DFT results

optB86b-vdW run on BiTe (P-3m1) finished: unit cell volume (Z = 6) = 416.5 Å³, volume per atom = 34.71 Å³
r2SCAN meta-GGA run on tetragonal ErBi2O4Br (P4/mmm) finished: unit cell volume (Z = 1) = 137.5 Å³
PET-MAD-S 1.6 (machine-learned potential) run on hexagonal HfWN2 (P-6m2) finished: volume of the conventional unit cell (Z = 1) = 42.44 Å³
GGA-PBEsol run on cubic Sc6Ga2O (Fm-3m) finished: unit cell volume (Z = 4) = 648.7 Å³
r2SCAN meta-GGA run on Nd2PdPb (Pmn21) finished: unit cell volume = 680.4 Å³, number of atoms in the cell = 24, volume per atom = 28.35 Å³
DFT-LDA run on hexagonal TaAuZn4 (P6/mmm) finished: volume of the conventional unit cell = 86.43 Å³, number of atoms in the cell = 6
HSE06 hybrid DFT run on ZrPd2Ga (Fm-3m) finished: unit cell volume (Z = 4) = 263.4 Å³
r²SCAN+rVV10 run on monoclinic RbPb2InCl8 (P2/m) finished: conventional cell volume = 368.6 Å³, number of formula units Z = 1
r²SCAN+rVV10 run on SrCaLa2Se4 (P2/m) finished: volume of the conventional unit cell = 223.7 Å³, number of formula units Z = 1, volume per atom = 27.96 Å³
r²SCAN+D4 run on triclinic C10H6F2N4 (P-1) finished: volume of the conventional unit cell = 446.0 Å³, number of formula units Z = 2
r2SCAN meta-GGA run on Sc2Mn3Ir (C2/m) finished: conventional cell volume (Z = 2) = 195.5 Å³
r2SCAN meta-GGA run on rhombohedral Ce2MnScS6 (R3) finished: unit-cell volume (hexagonal axes) = 703.8 Å³, number of formula units Z = 3